DFT results

- film of NbP(103) on PrSF(001): r2SCAN+rVV10 (remark: this method failed a lab check: work of separation) work of separation 0.65 J m⁻²
- K(110) coating on TaN-terminated Ta2N(10−11): r2SCAN+rVV10 work of separation 0.90 J m⁻², adhesion work (no more than twice the surface energy of the metal) 0.26 J m⁻², contact angle (CA) 0 degrees, interfacial separation 2.13 Å